Simulation summary

H8 K1 N3(100) surface in C222₁, outermost layer half a plane of K, subsurface 2 H by r2SCAN+rVV10 -> surface energy γ 0.29 J/m²
rock-salt YN in Fm-3m, substitutional calcium on the yttrium site, 1 in 16 by r²SCAN -> lattice parameter a 4.900 angstrom, mean dopant-site bond length (CN = 6) 2.514 angstrom, ΔV_atom/V_atom 0.221 %
F7 K1 Rb5 in Cmcm by r²SCAN -> average partial charge on rubidium by Bader partitioning 0.89 e, average partial charge on potassium by Bader partitioning 0.89 e, average partial charge on fluorine by Bader partitioning -0.76 e
Ca1 Cl2 Eu1 H2 O2 in P3m1 by r²SCAN -> distance between the nearest oxygen and hydrogen atoms 0.97 angstrom, distance between the nearest calcium and oxygen atoms 2.37 angstrom, distance between the nearest europium and oxygen atoms 2.42 angstrom, distance between the nearest hydrogen and chlorine atoms 2.71 angstrom
orthorhombic Ag₂SO₄, neutral missing silver atom, Ag-rich by r²SCAN -> formation energy E_f 0.79 eV
P1 Te5 Y6 in C2/m by r2SCAN+rVV10 -> N(EF) 0.48 per eV per atom
SrAgSi2 in Cmcm by r²SCAN -> N(EF) 0.24 per eV per atom
Cs7 F15 Fe4 in P2₁/c by HSE -> calculated Eg^dir 3.43 eV
Ge6 N14 Sr17 in P-1 by r²SCAN -> energy separation ΔE to the next valence band 0.13 eV
Ba5Ga2As in I4/mcm by r²SCAN -> As 4s-band center vs. EF (occupied states) -10.03 eV, per-atom electron population of the occupied As(4p) states 4.9, As 4p-band center vs. EF (occupied states) -2.09 eV
Ba1 Ge1 Mg3 N4 in Cm by r²SCAN -> mean Bader basin volume V_Bader of Ba 22.3 Å3, mean Bader basin volume V_Bader of Mg 5.4 Å3, mean Bader basin volume V_Bader of Ge 10.0 Å3, mean Bader basin volume V_Bader of N 18.6 Å3
Cl2 Cs1 I1 in P6₃/mmc by r²SCAN -> density 2.567 g/cm3, nearest-neighbor distance averaged over all atoms 2.808 angstrom, lattice parameter a 5.747 angstrom, unit-cell edge length c 14.96 angstrom, mean Cs-site bond distance (CN = 6) 3.518 angstrom; vs lab value: Cl2 Cs1 I1 (R-3m): density 3.86 g/cm³
Au4 Cu4 Ge1 in I4/mmm by r²SCAN -> EFG Vzz (Cu) 0.46 ×10²¹ V/m², (Vxx − Vyy)/Vzz at the Cu site 0.54, Cu NQCC (absolute value) 2.43 MHz, highest nuclear quadrupole resonance frequency of copper 1.27 MHz, (Vxx − Vyy)/Vzz at the Ge site 0.00
ScHfP2 in R-3m by r²SCAN -> formation enthalpy -1.58 eV per atom
BiSbTe3 in P2/m, Zr on Bi's site, in the growth that favours it most by r2SCAN+rVV10 with HSE06 band edges (remark: further charges may be stable) -> formation energy at the VBM for charge state +1 0.22 eV, formation energy at the VBM for charge state 0 0.86 eV
Au4Ni3 in I4/mmm by EAM (force field) -> G_VRH 31.91 GPa, Young's modulus (Voigt–Reuss–Hill average) 89.29 GPa, C11 191.2 GPa, C12 117.3 GPa, C13 141.3 GPa, C33 149.9 GPa
Ge1 S1 Si1 in P6₃/mmc by r2SCAN+rVV10 -> magnetization M 0.00 μB/atom
Al10 La2 Ni1 in I4/mmm by r²SCAN -> ρ × λ (worst axis) 49.3 ×10⁻¹⁶ Ω m²
Cd4 F12 Na3 in Im-3 by r²SCAN -> average volume per atom 15.1 Å³/atom
Au1 Hf2 Mo1 in P4/mmm by GGA-PBEsol (remark: without LO-TO splitting) -> maximum zone-center phonon frequency (no LO-TO splitting) 198 1/cm
Ag2 Br6 Ca1 Mn1 in R-3 by HSE -> maximum absolute local magnetic moment on Mn (atomic-sphere integration) 4.58 μB
rutile GeO₂, missing oxygen atom next to substitutional arsenic on the germanium site by HSE -> metastable charge-state transition level (0/1-) referenced to the VBM 3.60 eV, metastable charge-state transition level (0/1-) under the CBM 0.14 eV
BaGe6N8 in Imm2, electrons by r2SCAN + SOC -> thermopower at 300 K for a doping level of 1e+18 cm⁻³ -563 μV/K, thermopower at 300 K for a doping level of 1e+19 cm⁻³ -367 μV/K, thermopower at 300 K for a doping level of 1e+20 cm⁻³ -187 μV/K, thermopower at 300 K for a doping level of 1e+21 cm⁻³ -53 μV/K
Ag1 Ga1 Sc1 in C2/m by r²SCAN -> hyperbolic window width 0.00 eV, mean interband ε″ (800–2500 nm) 35